Within DFT-r2SCAN, Pd2Ag5Au2 (P-1) is found to have a states at the Fermi level of 0.27 per eV per atom. Within DFT-r2SCAN, Tm3Ni13B2 (P6/mmm) is found to have a states at the Fermi level of 0.49 per eV per atom. Within r2SCAN+rVV10, YSnBi (Cmcm) is found to have a states at the Fermi level of 0.33 per eV per atom. NpOSe (P4/nmm) was studied in DFT-r2SCAN, where its states at the Fermi level equals 0.058 per eV per atom.